{"compound": "Na3In3SeS5", "space_group": "P31m", "system": "at 1 GPa", "method": "PET-OMAD-S (machine-learned potential)", "lowest optical phonon at the zone centre (negative if imaginary) [cm⁻¹]": 81.04}
{"compound": "monoclinic Cu2GeS3", "space_group": "Cc", "method": "PET-OMat-S (machine-learned potential)", "lowest optical phonon at the zone centre (negative if imaginary) [cm⁻¹]": 59.07}
{"compound": "Ag2CdS4", "space_group": "I41/a", "method": "GGA-PBEsol", "lowest optical phonon at the zone centre (negative if imaginary) [cm⁻¹]": 44.58}
{"compound": "Ag3PS4", "space_group": "P-43m", "system": "+1.5% biaxial strain in the (111) plane, other dimensions held", "method": "r²SCAN", "lowest optical phonon at the zone centre (negative if imaginary) [cm⁻¹]": 11.17}
{"compound": "Al4P3As", "space_group": "Amm2", "system": "-1.5% biaxial strain in the (010) plane", "method": "GGA-PBEsol", "lowest optical phonon at the zone centre (negative if imaginary) [cm⁻¹]": 78.77, "mean lattice thermal conductivity at 300 K [W/(m K)]": 44.59, "mean lattice thermal conductivity at 300 K with a single isotope of each element [W/(m K)]": 44.59}
{"compound": "MoNi3", "space_group": "Pmmm", "method": "r²SCAN", "lowest optical phonon at the zone centre (negative if imaginary) [cm⁻¹]": 111.8}
{"compound": "BBr3", "space_group": "P63/m", "system": "at 3 GPa", "method": "rVV10", "lowest optical phonon at the zone centre (negative if imaginary) [cm⁻¹]": 48.92}
{"compound": "SbSCl", "space_group": "P3m1", "method": "HSE06+D3(BJ)", "lowest optical phonon at the zone centre (negative if imaginary) [cm⁻¹]": 91.66}
{"compound": "B6P5As", "space_group": "Cm", "method": "PET-MAD-S 1.6 (machine-learned potential)", "lowest optical phonon at the zone centre (negative if imaginary) [cm⁻¹]": 160.2}
{"compound": "NbNi5", "space_group": "F-43m", "system": "at 6 GPa", "method": "PET-OMat-S (machine-learned potential)", "lowest optical phonon at the zone centre (negative if imaginary) [cm⁻¹]": 79.13}
{"compound": "LiInTe2", "space_group": "P-3m1", "method": "HSE", "lowest optical phonon at the zone centre (negative if imaginary) [cm⁻¹]": 82.75}
{"compound": "GdLiO2", "space_group": "R-3m", "method": "GGA-PBEsol", "lowest optical phonon at the zone centre (negative if imaginary) [cm⁻¹]": 113.4}
{"compound": "LaYO3", "space_group": "P-3m1", "system": "-1% uniaxial strain along [0001]", "method": "r²SCAN", "lowest optical phonon at the zone centre (negative if imaginary) [cm⁻¹]": 73.99, "mean lattice thermal conductivity at 300 K [W/(m K)]": 3.400, "lattice thermal conductivity across the c axis at 300 K [W/(m K)]": 3.378, "lattice thermal conductivity along the c axis at 300 K [W/(m K)]": 3.444, "mean lattice thermal conductivity at 300 K with a single isotope of each element [W/(m K)]": 3.401}
{"compound": "AgC2N3", "space_group": "Pnma", "method": "r²SCAN", "lowest optical phonon at the zone centre (negative if imaginary) [cm⁻¹]": -43.19, "mean electronic relative permittivity": 3.432, "long-wavelength refractive index (mean over directions)": 1.853}
{"compound": "AgIn2BiI6", "space_group": "R3", "method": "r²SCAN", "lowest optical phonon at the zone centre (negative if imaginary) [cm⁻¹]": 30.11}
{"compound": "C6H5N3OS", "space_group": "P21", "system": "at 4 GPa", "method": "rVV10", "lowest optical phonon at the zone centre (negative if imaginary) [cm⁻¹]": 38.10}
{"compound": "W4Nb3Mo", "space_group": "Cm", "system": "+1.5% biaxial strain in the (001) plane", "method": "r²SCAN", "lowest optical phonon at the zone centre (negative if imaginary) [cm⁻¹]": 141.2}
{"compound": "Sr3PbSe4", "space_group": "P4/mmm", "system": "+1% biaxial strain in the (001) plane", "method": "GGA-PBEsol", "lowest optical phonon at the zone centre (negative if imaginary) [cm⁻¹]": 28.37}
{"compound": "Ag2CdGeS4", "space_group": "I-42m", "system": "+2% uniaxial strain along [100]", "method": "PET-OMat-S (machine-learned potential)", "lowest optical phonon at the zone centre (negative if imaginary) [cm⁻¹]": 36.27}
{"compound": "Ca2SeTe", "space_group": "P-6m2", "method": "GGA-PBEsol", "lowest optical phonon at the zone centre (negative if imaginary) [cm⁻¹]": 66.18, "mean electronic relative permittivity": 4.824, "long-wavelength refractive index (mean over directions)": 2.196, "birefringence (extraordinary less ordinary index)": 0.239}
{"compound": "V2In", "space_group": "I4/mmm", "system": "-1% biaxial strain in the (001) plane", "method": "GGA-PBEsol", "lowest optical phonon at the zone centre (negative if imaginary) [cm⁻¹]": 164.6}
{"compound": "Ti2Co3NiAl6", "space_group": "I4mm", "system": "at 6 GPa", "method": "GGA-PBEsol", "lowest optical phonon at the zone centre (negative if imaginary) [cm⁻¹]": 160.6}
{"compound": "Mg2ZnCdTe4", "space_group": "I-4", "method": "MACE-MPA-0 (machine-learned potential)", "lowest optical phonon at the zone centre (negative if imaginary) [cm⁻¹]": 44.17}
{"compound": "Si-III", "system": "+1.5% biaxial strain in the (110) plane, other dimensions held", "method": "PET-OMat-S (machine-learned potential)", "lowest optical phonon at the zone centre (negative if imaginary) [cm⁻¹]": 165.0}
{"compound": "Hf8Rh2AgAu", "space_group": "I4/mmm", "system": "-3% biaxial strain in the (110) plane, other dimensions held", "method": "r²SCAN", "lowest optical phonon at the zone centre (negative if imaginary) [cm⁻¹]": 62.75}
{"compound": "Ti3C2P", "space_group": "P63/mmc", "method": "PET-MAD-S 1.6 (machine-learned potential)", "lowest optical phonon at the zone centre (negative if imaginary) [cm⁻¹]": 119.0}
{"compound": "Sr2PdZn", "space_group": "R3m", "method": "GGA-PBEsol", "lowest optical phonon at the zone centre (negative if imaginary) [cm⁻¹]": 72.73}
{"compound": "AuAsSe", "space_group": "Cm", "method": "HSE06+D3(BJ)", "lowest optical phonon at the zone centre (negative if imaginary) [cm⁻¹]": 68.51}
{"compound": "Mg3Y2O6", "space_group": "R3m", "method": "r²SCAN", "lowest optical phonon at the zone centre (negative if imaginary) [cm⁻¹]": 69.01, "mean electronic relative permittivity": 3.317, "long-wavelength refractive index (mean over directions)": 1.821, "birefringence (extraordinary less ordinary index)": -0.044}
{"compound": "YTiInGa", "space_group": "F-43m", "method": "MACE-MPA-0 (machine-learned potential)", "remark": "not the ground state", "lowest optical phonon at the zone centre (negative if imaginary) [cm⁻¹]": 107.1}
{"compound": "β-ZnMoO4", "system": "-1.5% biaxial strain in the (100) plane", "method": "GGA-PBEsol", "lowest optical phonon at the zone centre (negative if imaginary) [cm⁻¹]": 98.06}
{"compound": "LaIrH6", "space_group": "R-3m", "system": "-1.2% biaxial strain in the (11-20) plane", "method": "r2SCAN+D3(BJ)", "lowest optical phonon at the zone centre (negative if imaginary) [cm⁻¹]": 78.88, "mean electronic relative permittivity": 6.319, "long-wavelength refractive index (mean over directions)": 2.514}